DFT results

Within GAM, orthorhombic Ag<sub>2</sub>GeSTe<sub>2</sub> (Cmc2<sub>1</sub>, orthorhombic) (at 1 GPa) is found to have a lowest optical phonon at the zone centre (negative if imaginary) of 18.91 cm⁻¹.
Ba2CaPbTe4 (P2/m) was studied in PBEsol, where its lowest optical phonon at the zone centre (negative if imaginary) equals 37.91 cm⁻¹, its mean electronic relative permittivity equals 8.263 and its long-wavelength refractive index (mean over directions) equals 2.875.
Within HSE06, NbMnNiGa (F-43m) is found to have a density of states within about 0.4 eV of the Fermi level of 0.520 states/eV per atom.
Within HSEsol, monoclinic lead titanium oxide (Pb<sub>3</sub>TiO<sub>5</sub>) (P2<sub>1</sub>, monoclinic) is found to have a calculated band gap of 3.45 eV.